Within r²SCAN, Mg2Pt2GeSi (space group P21/m) is found to have a volume of the unit cell (12 atoms) of 198.2 Å³. Ba2CaBiO6 (space group R-3) was studied in PBEsol, where its volume of the unit cell (hexagonal axes) equals 476.4 Å³, its number of atoms in the cell equals 30 and its volume per atom equals 15.88 Å³. monoclinic SrLa2MnO6 (space group #11) was studied in HSE06, where its volume of the unit cell equals 539.6 Å³ and its number of atoms in the cell equals 40. Within PBE, YOs2Si2 (space group I4/mmm) is found to have a volume of the unit cell of 168.8 Å³ and a number of formula units Z of 2. Within SevenNet-0+D3(BJ) (machine-learned potential), orthorhombic La4TeSe3Cl4 (space group #42) is found to have a volume of the unit cell of 1482 Å³, a number of atoms in the cell of 48 and a volume per atom of 30.88 Å³. Y3Ga2Al3N8 (space group Pm) was studied in PBEsol, where its volume of the unit cell (Z = 1) equals 209.4 Å³. monoclinic TaMoO4 (space group #13) was studied in r²SCAN, where its volume of the unit cell equals 137.6 Å³, its number of atoms in the cell equals 12 and its volume per atom equals 11.47 Å³. hexagonal LiN3 (lithium azide) (space group #191) was studied in r²SCAN, where its volume of the unit cell (Z = 2) equals 114.8 Å³. Within r2SCAN+rVV10, monoclinic In2S3 (indium(III) sulfide) (space group #9) is found to have a volume of the unit cell of 518.2 Å³ and a number of formula units Z of 4. CuAgPtNiAl4 (space group Pmmm) was studied in PBEsol, where its volume of the unit cell equals 108.7 Å³ and its number of formula units Z equals 1. cubic SnV3Ge4 (space group #215) was studied in PBE+rVV10L, where its volume of the unit cell (8 atoms) equals 195.7 Å³ and its volume per atom equals 24.46 Å³. diindium pentatelluride(I) was studied in optB88-vdW (remark: doubtful), where its volume of the unit cell (28 atoms) equals 1029 Å³. orthorhombic LaFe2AsN (space group #63) was studied in PBEsol, where its volume of the unit cell (Z = 4) equals 279.6 Å³. Within SevenNet-0 (machine-learned potential), hexagonal Ru2Co3Al5 (space group #187) is found to have a volume of the unit cell of 140.9 Å³, a number of atoms in the cell of 10 and a volume per atom of 14.09 Å³. monoclinic MoCrC (space group #14) was studied in PBEsol, where its volume of the unit cell (Z = 4) equals 130.9 Å³. Within SevenNet-0 (machine-learned potential), orthorhombic PbSn2ZnTe4 (space group #25) is found to have a volume of the unit cell (8 atoms) of 253.5 Å³. orthorhombic RbLiTa2O6 (space group #38) was studied in revPBE, where its volume of the unit cell equals 265.8 Å³ and its number of formula units Z equals 2. TlZn2I5 (space group C2) was studied in AM05, where its volume of the unit cell equals 713.1 Å³, its number of formula units Z equals 2 and its volume per atom equals 44.57 Å³. monoclinic Cu2CdGeTe2Se2 (space group #5) was studied in r²SCAN, where its volume of the unit cell equals 412.0 Å³ and its number of atoms in the cell equals 16. rhombohedral CaCN2 (calcium cyanamide) (space group #166) was studied in r2SCAN+rVV10, where its volume of the unit cell (hexagonal axes, Z = 3) equals 171.2 Å³ and its volume per atom equals 14.27 Å³. CaBi2SnO6 (space group R3) was studied in MACE-MPA-0 (machine-learned potential), where its volume of the unit cell (hexagonal axes) equals 459.0 Å³ and its number of atoms in the cell equals 30. tetragonal Ti2Ru (space group #139) was studied in PBEsol, where its volume of the unit cell (Z = 2) equals 88.74 Å³. Within PET-OMat-S (machine-learned potential), monoclinic CsRbLu2Se4 (space group #12) is found to have a volume of the unit cell of 495.1 Å³ and a number of formula units Z of 2. Within PBEsol+U, rock salt cadmium(II) oxide is found to have a volume of the unit cell (Z = 4) of 104.0 Å³ and a volume per atom of 13.00 Å³.